monoclinic Bi3SbS6 [P21/m] / r²SCAN+rVV10 / exfoliation energy per unit area 50.2 meV/Å^2 / exfoliation energy per atom 117 meV/atom / exfoliation energy without layer relaxation 77.8 meV/Å^2
rhombohedral Ta3VMoSe10 [R3m] / r²SCAN+rVV10 / PDOS(EF) of tantalum 5d orbitals per eV per atom of Ta 1.02 / PDOS(EF) of vanadium 3d orbitals per eV per atom of V 0.26 / PDOS(EF) of molybdenum 4d orbitals per eV per atom of Mo 0.11 / PDOS(EF) of selenium 4p orbitals per eV per atom of Se 0.11